First-principles data

orthorhombic-I ZrO2 (Pbca, #61); PBEsol; volume of the conventional unit cell: 267.4 Å³; number of atoms in the cell: 24